First-principles data

Sc3Be8P8 (space group P-3m1)
functional: phonons alone in r2SCAN, at 300 K
electron MFP at room temperature from r²SCAN: 9.4 nm

Na2PdH2 (space group I4/mmm)
functional: phonons alone in r2SCAN, at 300 K
electron MFP at room temperature from r²SCAN: 28.7 nm

hexagonal niobium phosphide (space group P-6m2, hexagonal)
functional: phonons alone in r2SCAN, at 300 K
electron MFP at room temperature from r²SCAN: 20.4 nm

HoHg (space group Pm-3m)
functional: phonons alone in r2SCAN, at 300 K
electron MFP at room temperature from r²SCAN: 4.5 nm